r2SCAN meta-GGA predicts that Ba3Cu2O6 (I4/mmm, tetragonal) has a bulk-to-shear modulus ratio of 2.04, a speed of sound (longitudinal) of 5.12 km/s, a sound velocity vT (shear mode) of 2.79 km/s, a Debye-averaged speed of sound of 3.11 km/s, a characteristic Debye temperature Θ of 374 K and a glass limit of κ_lat of 0.97 W/mK. r²SCAN shifted to the HSE06 gap gives Na4CuMo3O12 (P-1, triclinic) a long-wavelength refractive index of 1.82, an ion-clamped dielectric constant of 3.33, a refractive index at a wavelength of 589 nm of 1.86, a long-wavelength refractive-index anisotropy of 0.037, a birefringence value (Δn) at λ = 589 nm of 0.040 and a reciprocal dispersive power of 37. r²SCAN+SOC predicts that an AlB2P2As(100) slab (C2, monoclinic) (10.3 Å film) has an E_vac − E_CBM of 4.21 eV. r²SCAN+U gives TiTaVO6 (P42nm) an electron occupation of the 3d subshell per titanium atom of 1.8, a normalized first moment of the occupied Ti 3d projected density of states about the VBM of -4.89 eV, an electron occupation of the 5d subshell per tantalum atom of 2.3, a normalized first moment of the occupied Ta 5d projected density of states about the VBM of -5.47 eV, an electron occupation of the 3d subshell per vanadium atom of 3.0 and a normalized first moment of the occupied V 3d projected density of states about the VBM of -2.25 eV. BEEF-vdW gives CuVO3 (Im-3, cubic) (-1% biaxial strain in the (001) plane) a density of states within about 0.4 eV of the Fermi energy of 0.515 states/eV per atom. r²SCAN+rVV10 predicts that C12H20Si2 (C2221, orthorhombic) has a me* along c of 2.5 m_0, a me*[010] of 2.6 m_0 and a me* along a of 4.1 m_0. LAK gives Pb2SnHf3O9 (Cmmm) a 50th-percentile optical transition energy of 6.511 eV. r²SCAN+rVV10 gives CoPtBr6 (C2/m, monoclinic) (spins alternating (001) planes) a magnetization M of 0.00 μB per atom.